CoPt3O6 [Cmmm] was studied in r2SCAN+U, where its highest phonon frequency equals 776 cm-1, its mean phonon frequency equals 395 cm-1, its Debye temperature of the mean phonon frequency equals 758 K, its widest phonon gap equals 21 cm-1, its zero point energy equals 73.5 meV/atom and its isochoric specific heat at 298 K equals 0.244 J/(g K).